r2SCAN+rVV10 run on Ba₂MgAsP in Cmc2₁ finished: pressure derivative of the highest mode frequency = 9.6 cm-1/GPa, mode gamma of the highest-energy phonon = 1.37, lowest mode Grüneisen constant from 50 cm-1 upwards = 0.1, B_0 = 40 GPa
HSE run on La3BO3N2 in Pnma, B vacancy finished: (3+/2+) charge transition level above the VBM = 0.88 eV, (3+/2+) charge transition level below the CBM = 1.27 eV, (2+/1+) charge transition level above the VBM = 1.26 eV, (2+/1+) charge transition level below the CBM = 0.89 eV, (1+/0) charge transition level above the VBM = 1.52 eV, (1+/0) charge transition level below the CBM = 0.63 eV
r²SCAN run on YPdGa in Pnma finished: real part of the dielectric function at 633 nm = -6.3, imaginary part of the dielectric function at 633 nm = 13
GGA-PBEsol run on HoFe2B2 in I4/mmm finished: lattice parameter a = 3.554 angstrom, lattice parameter c = 9.195 angstrom, mass density = 8.530 g/cm3, average nearest-neighbour interatomic distance = 2.167 angstrom, smallest interatomic separation = 1.989 angstrom; vs experiment: a = 3.527, c = 9.425 Å (ThCr2Si2 type, 298 K)
r²SCAN run on CaLaNiCu in Amm2 finished: elastic constant C11 = 79.1 GPa, elastic constant C12 = 39.8 GPa, elastic constant C13 = 38.3 GPa, elastic constant C22 = 71.1 GPa, elastic constant C23 = 33.9 GPa, elastic constant C33 = 54.5 GPa
r2SCAN+U run on U₂NpO₆ in P3̄m1 finished: total magnetic moment per atom = 0.8 μB per atom
r²SCAN run on La₂Au₃Ga₅ in Ibam finished: L* value = 77, a* = 1, b* coordinate in CIELAB colour space = 2, C* = 2
GGA-PBEsol run on SrCa2Te2Se in C2/m (remark: doubtful: it relaxed to a cell whose proportions differ from the given one's by over 8%) finished: harmonic mean of the directional hole effective masses = 0.344 m_e, G_H = 26.40 GPa, Young's modulus E in the Hill approximation = 65.39 GPa, maximum zone-centre phonon frequency ω_max of the modelled cell = 225.8 cm⁻¹, ΔH_mix relative to SrCa₂Te₃ (P3̄m1) and SrCa₂Se₃ (P3̄m1) = 18.52 meV per atom, Hill-averaged Poisson ratio = 0.238
r2SCAN+rVV10 run on C9H7ClN2S2 in P21 finished: avg. Bader charge (C) = 0.19 e, avg. Bader charge (H) = 0.07 e, avg. Bader charge (N) = -1.29 e, avg. Bader charge (S) = 0.29 e, avg. Bader charge (Cl) = -0.20 e
r²SCAN run on Ba₄Hf₃O₁₀ in I4/mmm, at T = 600 K finished: phonon thermal conductivity (κ_ph) = 2.4 W/m-K, κ_lat without phonon-isotope scattering = 2.4 W/m-K, lattice thermal conductivity κ_L for 100 nm grains = 2.1 W/m-K, lattice thermal diffusivity (D_lat) = 0.96 mm²/s, heat capacity at constant volume (C_v) = 2.55 MJ/(m³ K), mode-heat-capacity-weighted average anharmonic linewidth as a percentage of frequency = 6.1
r2SCAN+rVV10 run on a-Sn₀.₆₉Ga₀.₁₄Si₀.₁₁In₀.₀₆Ox (remark: a learned potential made the glass) finished: ρ = 5.989 g/cm3, elastic modulus = 123.687 GPa, mean cationic coordination number ⟨CN⟩ = 5.512, mean bond length ⟨d⟩ = 2.019 angstrom, energy of formation ΔE_f = -1.897 eV per atom
HSEsol run on TiZn₂Si in P4/mmm, (001)-plane biaxial strain: +2% finished: calculated energy gap = 0.0 eV
HSE run on Na3Mn2CrSe6 in C2/m finished: calculated energy gap = 0.0 eV
r²SCAN run on Sc₂CoGeSi in C2/m (remark: metallic, and in good metals electrons carry most of the heat) finished: bulk modulus divided by modulus of rigidity = 1.49, longitudinal elastic wave velocity (v_l) = 6.59 km s⁻¹, v_t = 3.92 km s⁻¹, Debye sound velocity v_D = 4.34 km s⁻¹, T_D = 508 K, amorphous limit of the lattice thermal conductivity = 1.2 W/m-K
r2SCAN+rVV10 run on Tc₂SBr₂Cl₄(111) slab in C2/m (remark: perhaps lowered by a distortion) finished: surface energy σ = 0.4 J/m^2
HSE06 + spin-orbit coupling run on TiP-type HfAs in P6₃/mmc, negative charge carriers (e⁻) finished: absolute Seebeck coefficient S(T = 900 K) at doping level N = 1e+18 cm⁻³ = -29 μV K⁻¹, absolute Seebeck coefficient S(T = 900 K) at doping level N = 1e+19 cm⁻³ = -29 μV K⁻¹, absolute Seebeck coefficient S(T = 900 K) at doping level N = 1e+20 cm⁻³ = -31 μV K⁻¹, absolute Seebeck coefficient S(T = 900 K) at doping level N = 1e+21 cm⁻³ = -43 μV K⁻¹
r²SCAN run on Mg₂CdZnSe₄ in P4̄m2 finished: E_form = -1.1 eV per atom
r2SCAN+rVV10 run on NiCrTe₂ in P2₁/c finished: electron occupation of the 3d subshell per nickel atom = 8.9, occupied Ni 3d band center relative to the Fermi level = -2.12 eV, electron occupation of the 3d subshell per chromium atom = 5.0, occupied Cr 3d band center relative to the Fermi level = -2.22 eV, electron occupation of the 5s subshell per tellurium atom = 1.8, occupied Te 5s band center relative to the Fermi level = -11.71 eV
r2SCAN+U run on LiTb2FeO6 in R-3 finished: CBM effective mass = 3.50 m_e
DFT-LDA run on Zr₂Pt₂Te₃Se₅ in Pm, +1.6% strain applied along the [010] axis finished: density of electronic states g(E) within roughly 0.4 eV on either side of the Fermi level = 0.230 states/eV per atom
HSE run on TaTi3C2 in Pm, on the lattice of HfTi3C2 finished: calculated energy gap = 0.0 eV
r2SCAN+rVV10 run on δ-NbN(100)/stannite Cu₂CdSnTe₄(001) interface (remark: this method failed a lab check: work of separation) finished: work of separation = 0.989 J/m^2
r²SCAN run on HfSnO4 in Cmmm, (010) surface, ending in O over HfSnO2 finished: offset of occupied surface levels above the VB edge = 0.84 eV, isotropic part of the surface stress tensor (positive for tension) = 1.0 N/m
r²SCAN run on Cs2GdYO4 in P-3m1 finished: mean Gd spin magnetic moment including the spin polarization it induces = 7 Bohr magnetons